Calculated properties

[r2SCAN+rVV10 with HSE06 band edges] chalcopyrite MgSnAs2 [I-42d], Fe on Sn's site: (−/0) thermodynamic transition level above the valence band edge = 0.25 eV, (−/0) thermodynamic transition level below the conduction band edge = 1.05 eV
[r2SCAN + spin-orbit coupling] LiSb4F13 [I-4]: valence-band spin-splitting energy = 0.00 meV, spin-orbit-induced spin splitting in the conduction band = 14 meV